Simulation summary

Within HSE06, MoCo2B4 in Immm, orthorhombic is found to have a computed E_gap of 0.00 eV.
bismuth-IV in Cmce, orthorhombic (-0.75% (010) biaxial strain) was studied in PBEsol, where its computed E_gap equals 0.00 eV. As measured, Bi (phase not stated) has a band gap of 0.8 eV (monolayer, planar honeycomb bonded to SiC(0001), topologically nontrivial gap).